Computed values

HSE06+BSE predicts that Al2WO6 (space group P-31m) has an exciton binding energy (lowest direct state) of 1.004 eV, an E_opt (first bright exciton) of 3.472 eV and an index of refraction n at a wavelength of 589 nm accounting for electron-hole attraction of 2.327.

HSE06+BSE gives rhombohedral C1 Cd1 N2 (space group R-3m) ((11-20) plane strained biaxially by +1.6%, remaining dimensions unchanged) an exciton binding energy (lowest direct state) of 0.425 eV and an index of refraction n at a wavelength of 589 nm accounting for electron-hole attraction of 2.147.

HSE06+BSE gives trigonal F1 H2 Li3 (space group P-3m1) an exciton binding energy (lowest direct state) of 0.672 eV, an E_opt (first bright exciton) of 4.787 eV and an index of refraction n at a wavelength of 589 nm accounting for electron-hole attraction of 1.984.

G0W0+BSE gives tetragonal C2 Mg1 (space group P42/mnm) an exciton binding energy (lowest direct state) of 0.495 eV and an index of refraction n at a wavelength of 589 nm accounting for electron-hole attraction of 2.018.

HSE06+BSE predicts that wolframite-type ScTaO4 has an exciton binding energy (lowest direct state) of 0.633 eV, an E_opt (first bright exciton) of 5.279 eV and an index of refraction n at a wavelength of 589 nm accounting for electron-hole attraction of 2.240.

HSE06+BSE gives CuBC4N4 (space group P-43m) (-2% biaxial strain in the (110) plane) an exciton binding energy (lowest direct state) of 1.596 eV, an E_opt (first bright exciton) of 3.365 eV and an index of refraction n at a wavelength of 589 nm accounting for electron-hole attraction of 1.934.

HSE06+BSE predicts that KCO2H (space group Cmcm) (+1% biaxial strain in the (100) plane) has an exciton binding energy (lowest direct state) of 3.735 eV.

HSE06+BSE predicts that rhombohedral Ag3 F7 Ti1 (space group R3m) has an exciton binding energy (lowest direct state) of 1.106 eV and an E_opt (first bright exciton) of 2.417 eV.

HSE06+BSE predicts that BiNbO4 (space group Cmc21) has an exciton binding energy (lowest direct state) of 0.378 eV and an index of refraction n at a wavelength of 589 nm accounting for electron-hole attraction of 2.520.

HSE06+BSE gives orthorhombic Ca1 I4 Li2 (space group Cmmm) an exciton binding energy (lowest direct state) of 0.665 eV, an E_opt (first bright exciton) of 4.255 eV and an index of refraction n at a wavelength of 589 nm accounting for electron-hole attraction of 2.099.

G0W0+BSE gives trigonal C1 La1 N2 O2 Y1 (space group P3m1) (remark: doubtful) an exciton binding energy (lowest direct state) of 0.743 eV and an index of refraction n at a wavelength of 589 nm accounting for electron-hole attraction of 2.084.

HSE06+BSE gives tetragonal Na2 O4 P1 Tl1 (space group I-42m) an exciton binding energy (lowest direct state) of 0.856 eV, an E_opt (first bright exciton) of 3.916 eV and an index of refraction n at a wavelength of 589 nm accounting for electron-hole attraction of 1.989.